First-principles data

NaTlMgI4 in P21/m by r²SCAN+rVV10 => energy above the convex hull 60 meV atom⁻¹, E_coh 2.68 eV per atom, ρ 4.69 g/cm3, E_form (SOC) -1.057 eV per atom
K4MgPu3O12 in Im-3m by r²SCAN+U => energy above the convex hull 54 meV atom⁻¹, ρ 6.23 g/cm3